{"compound": "NaAu(IO3)4", "space_group": "P1", "system": "Au vacancy, in equilibrium with the phases into which the crystal would decompose", "method": "r2SCAN with HSE06 band edges", "remark": "further charges may be stable", "formation energy at the VBM for charge state -3 [eV]": 9.37}
{"compound": "icosahedral boron arsenide (B6As)", "system": "S_As, at the defect's most favorable μ limit", "method": "r2SCAN with HSE06 band edges", "formation energy at the VBM for charge state +1 [eV]": -0.49, "formation energy at the VBM for charge state 0 [eV]": 1.47, "formation energy at the VBM for charge state -1 [eV]": 4.51}
{"compound": "Bi2WO6", "space_group": "Pca21", "system": "C on O's site, site 4a at 0.23 0.27 0.85, in the growth that favours it most", "method": "r2SCAN with HSE06 band edges", "formation energy at the VBM for charge state +4 [eV]": -4.84, "formation energy at the VBM for charge state +3 [eV]": -2.80, "formation energy at the VBM for charge state +1 [eV]": 1.93, "formation energy at the VBM for charge state 0 [eV]": 4.10, "formation energy at the VBM for charge state -1 [eV]": 7.28, "formation energy at the VBM for charge state -2 [eV]": 9.20}
{"compound": "sulvanite Cu3NbS4", "space_group": "P-43m", "system": "S vacancy, in the growth that favours it most", "method": "r2SCAN with HSE06 band edges", "remark": "further charges may be stable", "formation energy at the VBM for charge state +1 [eV]": 1.92, "formation energy at the VBM for charge state 0 [eV]": 3.19, "formation energy at the VBM for charge state -1 [eV]": 5.53, "formation energy at the VBM for charge state -2 [eV]": 8.53}
{"compound": "BaPt2S3", "space_group": "P41212", "system": "Pt vacancy, in the growth that favours it most", "method": "r2SCAN with HSE06 band edges", "formation energy at the VBM for charge state -2 [eV]": 3.03}
{"compound": "Mg2Cd3TeS4", "space_group": "I-4m2", "system": "N_S, Wyckoff position 4f (0, 0.5, 0.64), growth conditions most favorable for the defect", "method": "r2SCAN+rVV10 with HSE06 band edges", "remark": "further charges may be stable", "formation energy at the VBM for charge state 0 [eV]": 2.62, "formation energy at the VBM for charge state -1 [eV]": 3.02}
{"compound": "SrGaTaO5", "space_group": "C2/c", "system": "F_O, 4e position (0, 0.06, 0.25), grown under conditions most conducive to this defect", "method": "r2SCAN with HSE06 band edges", "remark": "further charges may be stable", "formation energy at the VBM for charge state +1 [eV]": -2.82, "formation energy at the VBM for charge state 0 [eV]": 1.91}
{"compound": "brannerite CdV2O6", "system": "Cl_O, 4i, frac. coords. 0.33 0 0.87, growth conditions minimizing the defect's E_form", "method": "r2SCAN with HSE06 band edges", "remark": "further charges may be stable", "formation energy at the VBM for charge state +1 [eV]": -1.44, "formation energy at the VBM for charge state 0 [eV]": 0.92}